Simulation summary

At the r2SCAN+rVV10 level, Rb2NaCu2Br6 (#12) shows an energy of formation of -1.20 eV/atom.
At the DFT-r2SCAN level, Na5GaGe2 (P21/m) shows an energy of formation of -0.20 eV/atom.
At the DFT-HSE06 level, Pb3S2I2 (C2/m) shows an energy of formation of -0.66 eV/atom.
According to DFT-r2SCAN, Ca2Pd6BiSb (C2/m) has an energy of formation of -0.56 eV/atom.
At the DFT-r2SCAN level, Y2SiS (#141) shows an energy of formation of -1.62 eV/atom.
According to DFT-r2SCAN, ZrCuGeSb (#129) has an energy of formation of -0.46 eV/atom.
According to optB88-vdW, TlAsSe2 (#14) has an energy of formation of -0.25 eV/atom.
At the rVV10 level, Al3PAs2 (Immm) shows an energy of formation of -0.20 eV/atom.
At the DFT-PBEsol level, GdMnRuGa2 (#119) shows an energy of formation of -0.39 eV/atom.
According to DFT-r2SCAN, Ca6CrSO7 (#216) has an energy of formation of -2.73 eV/atom.
According to r2SCAN+U, double perovskite La2CoFeO6 (#148) has an energy of formation of -2.71 eV/atom.
At the r2SCAN+rVV10 level, BaSeS (Cmcm) shows an energy of formation of -1.62 eV/atom.
At the DFT-PBEsol level, Zn2Hg4TeSe5 (#8) shows an energy of formation of -0.32 eV/atom.
At the DFT-r2SCAN level, La5Rh2Ge5 (#12) shows an energy of formation of -0.88 eV/atom.
According to DFT-r2SCAN, Ba3Sr3PuO8 (#166) has an energy of formation of -2.99 eV/atom.
At the DFT-r2SCAN level, CaLaPd5Ga2 (#123) shows an energy of formation of -0.80 eV/atom.
At the DFT-r2SCAN level, Mg3Cu13 (#99) shows an energy of formation of -0.02 eV/atom.
At the r2SCAN+rVV10 level, AgSn2SeS3 (#166) shows an energy of formation of -0.38 eV/atom.
According to DFT-r2SCAN, Sr2NiRhIn4 (#38) has an energy of formation of -0.51 eV/atom.
At the DFT-r2SCAN level, Ga3BP4 (#38) shows an energy of formation of -0.34 eV/atom.
According to DFT (LDA), CdAt2 (#137) has an energy of formation of -0.57 eV/atom.
According to r2SCAN+rVV10, Ba12GaSi3S20 (Pm) has an energy of formation of -2.01 eV/atom.
According to DFT-r2SCAN, SrRuIr2Ga4 (#166) has an energy of formation of -0.52 eV/atom.
According to DFT-r2SCAN, Cr2Ru3Rh3Zn4 (#47) (SL with (m, n) = (1, 1)) (remark: doubtful: it includes the strain energy of another functional's geometry) has an energy of formation of -0.12 eV/atom.